{"compound": "Zn₃BeTe₄", "space_group": "P-43m", "system": "(210) facet, terminated by Be (out of ZnBe), with Te, half a plane of Zn and Te beneath, from the bulk band edges", "method": "HSE", "surface ionization energy [eV]": 5.4}
{"compound": "HgGeSe", "space_group": "Pmn2₁", "method": "r²SCAN and r²SCAN+rVV10", "refractive index for polarisation parallel to the a-axis": 3.485, "refractive index for light polarized along the b axis": 3.776, "n (E ∥ c)": 3.805}
{"compound": "BaCuO₂(O₂)", "space_group": "P-1", "system": "(100) facet, O-terminated, with O and O beneath, from the bulk band edges", "method": "HSE", "CBM depth below vacuum [eV]": 3.5}
{"compound": "Y5AsTe4", "space_group": "I4/mmm", "method": "r²SCAN+rVV10", "theoretical band gap with SOC [eV]": 0.00}
{"compound": "Mn₆Ga₂N", "space_group": "P4/mmm", "method": "r²SCAN + SOC", "orbital contribution to the N magnetic moment with spins oriented along the c axis [μ_B]": -0.003, "nitrogen orbital moment m_orb for S ∥ a [μ_B]": 0.000}
{"compound": "LaSc5Zn4", "space_group": "P4/mmm", "method": "BEEF-vdW", "average DOS within approximately ±0.2 eV of the Fermi level [states/eV per atom]": 1.123}
{"compound": "Ru(HF₂)F₃", "space_group": "C2/c", "method": "r²SCAN+rVV10", "magnetic transition temperature (MFA) [K]": 61, "paramagnetic Curie–Weiss temperature [K]": -64, "total magnon bandwidth W_mag [meV]": 16, "highest magnon speed [km s⁻¹]": 8.7, "minimum magnon velocity v_min [km s⁻¹]": 1.0}
{"compound": "ZrRhIn", "space_group": "P-62m", "method": "r²SCAN", "unsigned quadrupole coupling constant (QCC) of In [MHz]": 155, "highest zero-field quadrupole resonance frequency of the In nuclei [MHz]": 25.7}
{"compound": "gamma-TaON", "system": "Ti(Ta) center, Wyckoff 4i, x = 0.19, y = 0, z = 0.8, growth conditions giving the defect its lowest formation energy", "method": "r²SCAN with HSE06 band edges", "remark": "further charges may be stable", "defect formation energy with E_F halfway between the VBM and CBM [eV]": 1.58}
{"compound": "YGaS₃", "space_group": "Ama2", "method": "r²SCAN+rVV10 and r²SCAN", "centre wavenumber of the strongest Raman band [1/cm]": 314, "integrated intensity of the strongest Raman line as a percentage of the total": 23, "absolute Raman efficiency of the dominant peak [×10⁻⁹ per cm per sr]": 580, "spectrally integrated Raman efficiency (all bands) [×10⁻⁹ per cm per sr]": 2600, "mean optical dielectric constant": 5.02}
{"compound": "Ti₂SnO₆", "space_group": "P-31m", "system": "Tiᵢ center", "method": "HSE", "charge-state transition level (4+/3+) referenced to the VBM [eV]": 3.34, "charge-state transition level (4+/3+) under the CBM [eV]": 0.13}
{"compound": "Fe₆Ga", "space_group": "R-3m", "method": "r²SCAN", "interband part of Im ε(ω) at a photon energy of 3 eV": 14, "interband part of Im ε(ω) at a photon energy of 5 eV": 6.0}
{"compound": "Tl3Ca2PaS6", "space_group": "C2/m", "method": "r²SCAN+rVV10", "energy separation ΔE to the next valence band [eV]": 0.59}
{"compound": "Mg2NiZn3", "space_group": "R-3m", "method": "r²SCAN", "shear modulus G [GPa]": 62.1, "elastic modulus (E) [GPa]": 152, "Poisson's ratio": 0.23, "density ρ [g/cm^3]": 5.62, "bulk modulus (K) [GPa]": 93.1, "A^U": 0.16}
{"compound": "ScMo₅", "space_group": "Cmmm", "method": "WC", "average DOS within approximately ±0.2 eV of the Fermi level [states/eV per atom]": 0.586}
{"compound": "Mn₅O₈", "space_group": "C2/m", "method": "r²SCAN+U", "bulk elastic modulus [GPa]": 157}